Calculated properties

With r²SCAN+rVV10, we obtain for the (001) surface of Nb8Fe in Fmmm a surface energy per unit area of 2.50 J m⁻². Calculations on a (104)-oriented B₃Be₈Li₃O₁₆Zn₂ surface in P4̄ with r2SCAN (remark: may be polar) yield a surface energy per unit area of 1.32 J m⁻². Calculations on a (201̄)-oriented Ba₂₄F₂₄N₇Rh surface in Cm with r2SCAN yield a surface energy per unit area of 0.27 J m⁻². With r2SCAN, we obtain for a (101̄2)-oriented B₆Ni₇Ta₈ surface in P6̄ (NSP calculation) a surface energy per unit area of 2.41 J m⁻². With r2SCAN, we obtain for a (310)-oriented Co₂Fe₈Ga surface in C2/m a surface energy per unit area of 2.52 J m⁻². Calculations on a (112)-oriented Ga₃Tb₂Zn₂ surface in Cmcm with r2SCAN yield a surface energy per unit area of 1.21 J m⁻². With r²SCAN+rVV10, we obtain for a (112)-oriented AgCu₂SbTe₄ surface in I4̄ a surface energy per unit area of 0.39 J m⁻². Calculations on the (110) surface of HfTe4Cl6 in P-1 with r²SCAN+rVV10 yield a surface energy per unit area of 0.14 J m⁻². With r²SCAN+rVV10, we obtain for a (101̄1)-oriented Cd₃Cu₂P₁₀ surface in R3m (remark: may be polar) a surface energy per unit area of 0.87 J m⁻². Calculations on a (010)-oriented Fe₇O₂₄P₆ surface in P1̄ (O (out of FeO₃) termination above FeO₂ (out of FeO₃) and P) with r²SCAN+U yield a surface energy per unit area of 0.68 J m⁻². With r2SCAN, we obtain for a (001)-oriented Ag₂CdO₄Si surface in I4̄ a surface energy per unit area of 0.62 J m⁻². Calculations on the (11-20) surface of Cd5STe4 in R3m (4.5 Å film) with PBEsol yield a surface energy per unit area of 0.22 J m⁻². Calculations on a (101̄1)-oriented InPTi₂ surface in P6₃/mmc with r2SCAN yield a surface energy per unit area of 1.32 J m⁻². Calculations on a (321)-oriented AlZr₃ surface in Pm3̄n with r2SCAN yield a surface energy per unit area of 1.79 J m⁻². With r²SCAN+D4, we obtain for a (0001)-oriented As₃Se₄ surface in R3̄m a surface energy per unit area of 0.14 J m⁻². With r²SCAN+rVV10, we obtain for a (111)-oriented NiSc₂ surface in Fd3̄m (NSP calculation) a surface energy per unit area of 1.61 J m⁻². Calculations on a (021)-oriented Ag₄F₄K₃N₄NaO₁₂ surface in Pm with r2SCAN yield a surface energy per unit area of 0.24 J m⁻². With r2SCAN, we obtain for the (111) surface of Ni3IrGe4 in Pm (no spin) a surface energy per unit area of 1.47 J m⁻². With HSE06, we obtain for a (100)-oriented GaNbZr surface in P4/nmm (5.7 Å thick) (remark: doubtful: it includes the strain energy of another functional's geometry) a surface energy per unit area of 2.32 J m⁻². Calculations on a (010)-oriented Ge₆PtSc₂ surface in Cmmm with r2SCAN yield a surface energy per unit area of 1.16 J m⁻². Calculations on a (112̄0)-oriented MoPd₃ surface in R3̄m (4.1 Å thick) with vdW-DF-cx (remark: doubtful: it includes the strain energy of another functional's geometry) yield a surface energy per unit area of 2.37 J m⁻². With r²SCAN+rVV10, we obtain for a (100)-oriented BiGe₃Te₆ surface in P2₁/m (remark: perhaps lowered by a distortion) a surface energy per unit area of 0.28 J m⁻². Calculations on the (010) surface of SbAs3Te6 in Cm with r²SCAN+rVV10 yield a surface energy per unit area of 0.42 J m⁻². Calculations on a (510)-oriented Be₃Cd₂SSe₄ surface in Cmc2₁ with r²SCAN+rVV10 yield a surface energy per unit area of 0.54 J m⁻².